First-principles data

- tetragonal Ag2Ta3 (I4/mmm, no. 139), (110)-oriented surface, d_slab = 4.7 Å: DFT-HSE06 work function 4.3 eV
- orthorhombic SnCaBaSb2 (Cmc2_1, no. 36): DFT-r2SCAN r2SCAN gap without the coupling 0.27 eV
- monoclinic InMnYSe3 (P2_1/m, no. 11): r2SCAN+rVV10 volume 28 Å³/atom
- HfPd4Zn2Sn (P4/mmm): DFT-r2SCAN states at the Fermi level 0.46 per eV per atom
- ZnZrF6 (R-3): DFT-r2SCAN hole mass (in the ab plane) 2.6 m_e, hole mass (along c) 2.7 m_e
- monoclinic Mo4S3Se2Te3 (Pm, no. 6), neutral Mo vacancy defect (Vac_Mo) (next to 4 S and 2 Te), 24-atom supercell: r2SCAN+rVV10 mean outward shift of the defect site's first shell of neighbours 0.042 Å, largest shift of a host atom 0.636 Å
- orthorhombic ZnBaOSe (Cmcm, no. 63): r2SCAN+rVV10 net magnetic moment 0.0 μB/atom
- tetragonal MoCs2OF5 (I4mm, no. 107), -1.2% equibiaxial strain in (001): DFT-HSE06 lowest optical phonon at the zone centre (negative if imaginary) 30.06 cm⁻¹
- monoclinic Mn3K2F8 (C2/m, no. 12): r2SCAN+U field gradient Vzz (K) -1.54 ×10²¹ V/m², field gradient's asymmetry (K) 0.45, quadrupole coupling size (K) 2.24 MHz, highest NQR line (K) 1.16 MHz
- Mg2In2Se5 (P-3m1), Se 3d core level, reference: 2H-NbSe2, in space group 194: DFT-r2SCAN binding energy from the valence band top 53.29 eV, binding energy shift 0.19 eV, initial state part of the shift -0.60 eV, screening part of the shift 0.79 eV
- Ta2Pt3S8 (Pbam): DFT-r2SCAN hole mass (along c) 1.0 m_e, hole mass (along a) 1.2 m_e, hole mass (along b) 2.4 m_e
- cubic Rb2Te: r2SCAN+rVV10 shifted to the HSE06 gap refractive index at long wavelengths 1.87, electronic permittivity 3.48, refractive index at 589 nm 1.99, Abbe number 8.4, onset of direct absorption at 1 per μm 2.94 eV, calculated onset above band gap 0.23 eV
- tetragonal WCs3Cl7 (P4/mbm, no. 127): r2SCAN+U+rVV10 sizes of spin moments (with spin-orbit coupling, W) 1.23 μB
- Zr (0001) [P6_3/mmc] contact to TmOI (001) [P4/nmm]: r2SCAN+rVV10 with HSE06 band edges (remark: this method failed a lab check: a barrier's change between two metals on one substrate; 4f levels left out) electron barrier 0.707 eV, hole barrier 3.31 eV
- PtGe (011) [Pnma]/CaH2 (001) [Pnma] junction: r2SCAN+rVV10 (remark: this method failed a lab check: work of separation) work of separation 1.40 J/m²
- rhombohedral Al2RhNi (R3m, no. 160), at the lattice parameters of NiAgAl2: DFT-PBEsol lowest optical phonon at the zone centre (negative if imaginary) 72.96 cm⁻¹